Simulation summary

Crystal; Symmetry; Case; Functional; Remark; Result
tetragonal WSi2 (110)/fluorite CaF2 (111) junction; -; -; r²SCAN+rVV10; -; "minimum distance across the interface d_min 2.21 Å; interface dipole potential 1.14 eV"
terbium cobalt silicide (TbCoSi); P4/nmm; -; r2SCAN meta-GGA; -; "unscreened Drude plasma energy 2.36 eV; lowest volume plasmon energy Ep 16.37 eV; solar absorptance αs (opaque) 50 %; luminous transmittance T_lum for a 10 nm thin film 30 %; mean interband ε″ (800–2500 nm) 29"
ordered V2Ga0.5Al0.5; Cmmm; -; r2SCAN meta-GGA; -; "magnitude of CQ(Al) 7.96 MHz; highest Al NQR frequency 2.38 MHz"
Ta8Ni; I4/mmm; (110) surface, 13.5 Å film; EAM (force field); -; surface energy per unit area 2.0 J/m^2
BaYS2F; P4/mmm; -; r²SCAN+rVV10 and r²SCAN; -; "electron Fröhlich parameter αe 3.16; polaron binding energy for electrons 88 meV; electron effective mass including polaronic renormalisation 0.87 m_0; hole Fröhlich parameter αh 3.94; hole polaron binding energy 111 meV; hole effective mass including the polaron correction 1.9 m_0"
MgBr2; P-3m1; (0001) surface, ending in Br over Mg; r²SCAN+rVV10; -; surface energy per unit area 0.1 J/m^2
C34H26; P-1; -; r²SCAN+rVV10; -; "mean Bader atomic volume of carbon 11.2 Å3; mean Bader atomic volume of hydrogen 6.6 Å3"
CrPSe3S; C2/m; -; r²SCAN+rVV10; -; "second-order elastic constant C44 5.3 GPa; second-order elastic constant C55 15.3 GPa; second-order elastic constant C66 45.8 GPa; second-order elastic constant C15 2.4 GPa; second-order elastic constant C25 5.5 GPa; second-order elastic constant C35 -2.6 GPa"
thorium telluride (ThTe2); P4/nmm; -; r²SCAN+rVV10; without spin-orbit coupling; calculated energy band gap 0.1 eV
La2Te2S; Cmc2_1; holes; HSE06 + spin-orbit coupling; -; "Seebeck coefficient α for a doping density of 1e+18/cm³ at 900 K 707 uV/K; Seebeck coefficient α for a doping density of 1e+19/cm³ at 900 K 509 uV/K; Seebeck coefficient α for a doping density of 1e+20/cm³ at 900 K 313 uV/K; Seebeck coefficient α for a doping density of 1e+21/cm³ at 900 K 135 uV/K"
strontium rhodium iridium boride (SrRhIrB2); I-4m2; -; r2SCAN meta-GGA; -; "EFG Vzz (B) 1.23 ×10²¹ V/m²; B quadrupolar asymmetry parameter ηQ 0.37; magnitude of CQ(B) 1.21 MHz; highest B NQR frequency 0.617 MHz"
barium calcium zinc phosphide (BaCaZnP2); Cmc2_1; -; r²SCAN+rVV10; -; "nearest-neighbour Zn–P distance 2.46 Å; nearest-neighbour Ca–P distance 2.83 Å; nearest-neighbour Ba–P distance 3.18 Å"
intermetallic Sc4CuZnAl2; R-3m; -; r2SCAN meta-GGA; -; "EFG Vzz (Cu) 0.36 ×10²¹ V/m²; Cu quadrupolar asymmetry parameter ηQ 0.00; magnitude of CQ(Cu) 1.90 MHz; highest Cu NQR frequency 0.952 MHz; EFG Vzz (Zn) -0.48 ×10²¹ V/m²; Zn quadrupolar asymmetry parameter ηQ 0.00"
strontium silver vanadium oxide (SrAg2V4O12); P4/nbm; free carriers (electrons); HSE06 + spin-orbit coupling; The electrons are so heavy that they may hop rather than move in bands, which the calculation assumes; "Seebeck coefficient α for a doping density of 1e+18/cm³ at 300 K -746 uV/K; Seebeck coefficient α for a doping density of 1e+19/cm³ at 300 K -548 uV/K; Seebeck coefficient α for a doping density of 1e+20/cm³ at 300 K -350 uV/K; Seebeck coefficient α for a doping density of 1e+21/cm³ at 300 K -152 uV/K"
BaLa2Zn3; P4/mmm; -; r2SCAN meta-GGA; metallic, and in good metals electrons carry most of the heat; "bulk-to-shear modulus ratio 1.69; P-wave velocity VP 3.43 km s⁻¹; shear wave velocity 1.97 km s⁻¹; Debye velocity 2.19 km s⁻¹; Debye characteristic temperature 213 K; minimal lattice thermal conductivity (k_min) 0.44 W/(m K)"
barium calcium aluminum arsenide (Ba2CaAl2As4); C2/m; -; r²SCAN+rVV10; -; "second-order elastic constant C11 80.8 GPa; second-order elastic constant C12 21.8 GPa; second-order elastic constant C13 24.7 GPa; second-order elastic constant C22 105 GPa; second-order elastic constant C23 29.1 GPa; second-order elastic constant C33 94.7 GPa"
beta-Nb3Br8; -; -; r²SCAN+rVV10; -; "band gap pressure coefficient -19.7 meV/GPa; calculated derivative of the band gap with respect to ln V 0.53 eV; calculated aV (lowest direct gap) 0.91 eV; volume dependence of the magnetic moment, ∂ln m/∂ln V 1.31; bulk modulus B 26.8 GPa"
TiZnGaAl; Pmmm; -; r2SCAN meta-GGA; -; "EFG Vzz (Ti) -0.60 ×10²¹ V/m²; Ti quadrupolar asymmetry parameter ηQ 0.11; magnitude of CQ(Ti) 3.59 MHz; highest Ti NQR frequency 0.768 MHz; EFG Vzz (Zn) 4.33 ×10²¹ V/m²; Zn quadrupolar asymmetry parameter ηQ 0.50"
mercury hafnium sulfide (HgHfS2); R3m; -; r²SCAN+rVV10 shifted to the HSE06 gap; -; "static index of refraction (electronic only) 3.19; ion-clamped dielectric constant 10.2; optical constant n at 589 nm 3.28; long-wavelength birefringence 0.260; birefringence Δn at 589 nm 0.569; photon energy at which the direct absorption coefficient reaches 1 μm⁻¹ 0.76 eV"
Ga5AlN3As3; P3m1; in the unit cell of In5AlN3As3; r2SCAN meta-GGA; -; "average nearest-neighbour interatomic distance 2.211 Å; average Ga-site bond length (first coordination sphere) 2.204 Å"
copper silicide (CuSi3); P-3m1; non-spin-polarized; r2SCAN meta-GGA; -; "D_calc 3.47 g/cm3; cohesive energy of the solid 4.47 eV atom⁻¹; electronic DOS g(EF) 0.079 per eV per atom"
intermetallic Pd3Pt2Zn3; Immm; -; r2SCAN meta-GGA; -; bulk modulus K 179 GPa
NaCd2GaSe3S; Cm; -; MACE-MPA-0+D3(BJ) (machine-learned potential); -; E_f -0.8 eV atom⁻¹
intermetallic Ni5Zn4In; P4/mmm; -; r2SCAN meta-GGA; -; "orbital-resolved DOS at EF for Ni 3d (eV⁻¹ per Ni atom) 0.73; orbital-resolved DOS at EF for Zn 3d (eV⁻¹ per Zn atom) 0.012; orbital-resolved DOS at EF for In 5s (eV⁻¹ per In atom) 0.051; orbital-resolved DOS at EF for In 5p (eV⁻¹ per In atom) 0.30"